* tetragonal MnSi2 (space group P4/mmm): r2SCAN mean Bader atomic volume of manganese 10.8 Å^3, mean Bader atomic volume of silicon 13.8 Å^3
* monoclinic C3H5N5O2 (space group C2/c): r2SCAN+rVV10 N 2p PDOS per atom integrated over occupied states 3.4, nitrogen 2p band centre (filled states only, valence band top at zero) -5.09 eV
* orthorhombic SrLaAuSe3 (space group Cmcm): r2SCAN+rVV10 electron effective mass along a 0.24 mₑ, electron m* (∥ b) 0.25 mₑ, conduction-band effective mass along c 0.28 mₑ
* orthorhombic La5CoIn2 (space group Pbam): r2SCAN compression modulus 40 GPa
* orthorhombic Ca2NiRhGa (space group Imm2): r2SCAN CIELAB lightness L* 77, redness (a*) 0.00, yellowness (b*) 1, colour coordinate C* (CIELAB) 1
* monoclinic ordered Cs0.2K0.4Rb0.4F (space group C2/m), uniaxial strain ∥ [001]: -3%: PBEsol lowest zone-centre optic mode frequency (negative when imaginary) 50.17 1/cm, one-third of the trace of the high-frequency dielectric tensor 2.185, n∞ (orientational average) 1.478
* monoclinic AgAlTe2O8 (space group C2/m): PBEsol lowest zone-centre optic mode frequency (negative when imaginary) 43.01 1/cm
* LaOI/PtSe2 vdW heterojunction: r2SCAN+rVV10 with HSE06 band edges (remark: this method failed a lab check: barrier for holes) Ev(bottom layer) - Ev(top layer) 1.18 eV
* orthorhombic ZnGeN2, +2% axial strain along [100] at fixed cross-section: r2SCAN E_strain 4.638 meV atom⁻¹, tension-positive uniaxial stress 6.468 GPa
* Pb2MnTeO6 (space group Fm-3m): r2SCAN+U avg. Bader charge (Pb) 1.45 e, avg. Bader charge (Mn) 1.62 e, avg. Bader charge (Te) 3.40 e, avg. Bader charge (O) -1.32 e
* orthorhombic MgSnAsP (space group I212121): DD-RSH-CAM with spin-orbit coupling theoretical energy band gap 1.81 eV
* Si(111) covered by Cs2TeCl6(111): r2SCAN+rVV10 shortest nearest-neighbour distance across the interface 2.13 Å